{"compound": "TiPtSi2", "space_group": "Pmn21", "method": "PET-OMat-S (machine-learned potential)", "unit-cell volume [Å³]": 116.4, "number of atoms in the cell": 8}
{"compound": "hcp Y", "space_group": "P63/mmc", "method": "PET-OMAD-S (machine-learned potential)", "cell volume V [Å³]": 62.65, "number of atoms in the cell": 2}